Simulation summary

When NaBO₂ [R-3m] is calculated with HSE06, on the structure from r2SCAN, the high-frequency dielectric constant (HSE06) is 2.08.